Crystal & Space group & Functional & Unit cell volume [Å³] & Number of atoms in the cell \\
\hline
NiAs-type AlP & P63/mmc & r2SCAN & 63.71 & 4 \\